Computed values

- Pr₃BiO₇ in Cmcm: r2SCAN hole effective mass along [100] 0.94 m_e, hole effective mass along [010] 3.3 m_e, effective mass of holes in the c direction 7.6 m_e
- alpha-titanium aluminum carbide 312, -2% isotropic strain within the (11-20) plane: TM electronic density of states near the Fermi level (within about 0.4 eV) 0.306 states/eV per atom, energy relative to the unstrained structure 13.32 meV/atom, average in-plane stress (tensile positive) -8.344 GPa
- amorphous Si-Y-O-N (cation ratio Si:Y = 70:30, N/(N+O) = 0.31): r²SCAN+rVV10 (remark: a learned potential made the glass) density 3.55 g cm⁻³
- GdCdTiSbO₇ in Imma: r2SCAN electron effective mass along [100] 1.9 m_e, b-axis electron effective mass 2.2 m_e, electron effective mass along c 2.6 m_e
- rhodonite (manganese metasilicate) in P-1, (01-1) surface plane, terminated by half a plane of O, with Mn (out of MnO), O (out of MnO), half a plane of O and Si beneath, from the bulk band edges: HSE06 E_vac − E_VBM 6.95 eV
- film of cubic CaS (100) on tetragonal MgF₂ (100): r²SCAN+rVV10 interface separation energy 0.40 J/m^2, d_min (film–substrate) 2.26 angstrom, interface dipole -0.97 eV
- Zr₃Fe₂Co in Cmmm: r2SCAN ρλ figure of merit along the worst transport axis 12.6 ×10⁻¹⁶ Ω m², degree of spin polarization of the current 34 %
- NaYPaS₄ in Imma: r²SCAN+rVV10 shifted to the HSE06 gap calculated absorption onset relative to the band gap 0.04 eV, lowest photon energy with direct absorption coefficient α_dir ≥ 10 μm⁻¹ 4.53 eV, direct absorption coefficient at 589 nm 3.1 per μm, photovoltaic efficiency limit of a 0.5 μm film from direct optical transitions 23.3 %
- 2H-tungsten disulfide, niobium replacing tungsten adjacent to a sulfur vacancy: HSE06 (remark: shallow levels aren't counted) only stable defect charge -1 e
- Sr2ZnPAs in Cmc21: PBEsol bulk modulus B_0 50 GPa
- NaPdPS4 in I4/mcm: r²SCAN with spin–orbit coupling spin splitting of the valence band 0.00 meV, VB spin-splitting coefficient α 0.00 eV Å, spin splitting Δ_CB 0.00 meV, spin-splitting parameter α of the conduction band 0.00 eV Å
- CsNd₂Ag₃Te₅ in Cmcm: r²SCAN+rVV10 electron effective mass along [100] 0.24 m_e, electron effective mass along c 1.2 m_e, b-axis electron effective mass 1.3 m_e
- Ba12PdAu5 in C2/m: r²SCAN+rVV10 formation energy per atom -0.49 eV atom⁻¹
- La6Ir3In in P21/m: r2SCAN mean La Bader volume 26.5 Å^3, mean Ir Bader volume 35.5 Å^3, mean In Bader volume 43.9 Å^3
- CuInS2 in Pna21, electrons: r²SCAN with spin–orbit coupling (remark: The undoped crystal's own electrons and holes change the coefficient by 10 μV/K or more up to 10¹⁸ per cm³ at 600 K and up to 10¹⁹ at 900 K, and the second set's often at heavier doping and lower temperature too. Those values hang on the gap, and on giving electrons and holes the same relaxation time. r2SCAN usually makes a gap too narrow. HSE06 gives these bands a gap of 1.21 eV) maximum power factor divided by relaxation time at 300 K 1.1 ×10¹⁰ W/(m K² s), maximum power factor divided by relaxation time at 600 K 3.2 ×10¹⁰ W/(m K² s), maximum power factor divided by relaxation time at 900 K 5.9 ×10¹⁰ W/(m K² s)
- Bi₄(BO₃)₄(O₂) in P-1: r²SCAN shifted to the HSE06 gap index of refraction at 589 nm along a principal axis tilted 32° from b 2.00, n (λ = 589 nm, E nearly ⊥ bc) 2.16, 589 nm refractive index for polarization 14° off the c-axis 2.26